Calculated properties

[DFT (PBEsol)] NbWMn4 [P-3m1], (10-10) surface plane, thickness t = 12.2 Å (remark: doubtful: the cells may be in different spin or electronic states, so their differences needn't come from the stated change): DOS near EF (about ±0.2 eV) = 1.457 states/eV per atom
[r2SCAN+rVV10] MgNbCo2 [Fm-3m], (110) surface plane, thickness t = 6.3 Å: DOS near EF (about ±0.2 eV) = 0.712 states/eV per atom, spin polarisation of the electronic states near the Fermi level = -23.21 %, maximum local spin moment = 1.375 Bohr magnetons